Calculated properties

- Ag2ZnSnTe2S2 (space group Fmm2), holes: HSE06 + spin-orbit coupling Seebeck coefficient at 600 K and a carrier concentration of 1e+18 cm⁻³ -16 μV/K, Seebeck coefficient at 600 K and a carrier concentration of 1e+19 cm⁻³ 358 μV/K, Seebeck coefficient at 600 K and a carrier concentration of 1e+20 cm⁻³ 270 μV/K, Seebeck coefficient at 600 K and a carrier concentration of 1e+21 cm⁻³ 88 μV/K
- Sc2ZnGa3 (space group P3m1): r2SCAN meta-GGA number of 4p electrons per gallium atom in filled states 2.6, DOS-weighted average of E − EF over occupied Ga 4p states -3.43 eV